Rb2Li4Ba3H11 [I4/mmm]; GGA-PBE; formation energy from the elements: -0.42 eV/atom
Lu2Co11Zn6 [R-3m]; r²SCAN; formation energy from the elements: -0.10 eV/atom
Ag1 Br3 Cl3 Nb1 [C2]; r2SCAN+rVV10; formation energy from the elements: -1.09 eV/atom
rock-salt CaTe [Fm-3m]; AM05; formation energy from the elements: -1.68 eV/atom; vs measured: formation enthalpy = -263.6 kJ/mol, or -1.366 eV/atom (B1, 298.15 K)
Ba3In2O6 [I4/mmm]; HSE; formation energy from the elements: -2.20 eV/atom
Sc1 Si3 Tc2 Y2 [Cmcm]; r²SCAN; formation energy from the elements: -0.75 eV/atom
F8 Mn1 Sb1 [P1̄]; r2SCAN+U+rVV10; formation energy from the elements: -2.56 eV/atom
RbLuS2 [R-3m]; GGA-PBE; formation energy from the elements: -1.82 eV/atom
Cl4 Er1 Na1 [P2/c]; r²SCAN; formation energy from the elements: -2.46 eV/atom
Ag1 Lu8 Na7 S16 [R3̄m]; HSE; formation energy from the elements: -1.94 eV/atom
Ca1 O6 S2 [R3̄]; r²SCAN; formation energy from the elements: -1.91 eV/atom
TiSnO4 [C2/m]; r2SCAN+rVV10; formation energy from the elements: -2.59 eV/atom
Ba1 Li3 Mg2 Sb3 [P4̄m2]; HSEsol; formation energy from the elements: -0.80 eV/atom
RhPtCuAl3 [P4mm]; GGA-PBEsol; formation energy from the elements: -0.75 eV/atom
indium monotelluride (InTe) [Pnnm]; WC (remark: doubtful: it includes the strain energy of another functional's geometry); formation energy from the elements: -0.23 eV/atom; vs measured: InTe (I4/mcm): formation enthalpy = -17.2 kcal/mol (298 K)
Ge1 S1 Se1 [P3m1]; LDA; formation energy from the elements: -0.24 eV/atom